Simulation summary

Calculations on rock-salt KCl (Fm-3m) with revPBE+D3 yield an elastic constant C33 of 42.1 GPa, an elastic constant C44 of 5.4 GPa and an elastic constant C66 of 5.4 GPa. Measurements on it find a C44 of 6.2 GPa (rock-salt, single crystal, 293 K).

With r2SCAN+rVV10 and r2SCAN, we obtain for dicesium disulfide (Immm, #71) an electron Frohlich coupling of 2.91, an electron polaron binding of 61 meV, an electron polaron mass of 1.2 m_e, a hole Frohlich coupling of 4.51, a hole polaron binding of 98 meV and a hole polaron mass of 4.9 m_e.

Calculations on MgCd2ZnTe4 (P-42m, #111) with PET-OMAD-S (machine-learned potential) yield a bulk modulus of 41 GPa.

With r2SCAN and HSE06, we obtain for BaCu2V2O8 (I-42d, #122) (remark: signs depend on the cell's orientation) a piezoelectric stress coefficient (e14) of 0.05 C/m² and a piezoelectric stress coefficient (e36) of -0.51 C/m².

Calculations on Ti2GeWN6 (P21/c) with DFT-r2SCAN yield a density of 6.20 g/cm³ and a cohesive energy of 5.85 eV/atom.

With r2SCAN+rVV10, we obtain for NH4Zn(HPO4)(H2PO4) (P2_1/c, #14) a hole mass (at 3° from c) of 10 m_e.

Calculations on zinc-blende aluminum arsenide with DFT-r2SCAN yield a calculated band gap of 1.81 eV. In experiments on it, the band gap is 2.17 eV (300 K).

Calculations on Cs2LiTlF6 (Fm-3m) with DFT-HSE06 yield a calculated band gap of 5.45 eV.

Calculations on a lanthanum tristannide contact to AlGaN2 (10-10) with r2SCAN with HSE06 band edges (remark: this method failed its lab check) yield an electron barrier of 1.88 eV and a hole barrier of 2.30 eV.

With MS1, we obtain for InAlB2N4 (Pm) (-0.75% uniaxial strain along [001]) a calculated band gap of 2.45 eV.

Calculations on C10H16ClN3O3 (P-1) with r2SCAN+rVV10 yield a mean Bader charge (C) of 0.20 e, a mean Bader charge (H) of 0.20 e, a mean Bader charge (O) of -0.78 e, a mean Bader charge (N) of -0.69 e and a mean Bader charge (Cl) of -0.76 e.

Calculations on Zr4Ag (C2/m, #12) with DFT-r2SCAN yield an elastic constant (C44) of 46.7 GPa, an elastic constant (C55) of 35.4 GPa, an elastic constant (C66) of 40.0 GPa, an elastic constant (C15) of 15.5 GPa, an elastic constant (C25) of 8.5 GPa and an elastic constant (C35) of -23.5 GPa.